Simulation summary

Q: What does PBEsol+DMFT give for ScNi4Zn [F-43m]?
A: The electronic specific heat coefficient Cel/T is 12.108 mJ/(mol K²).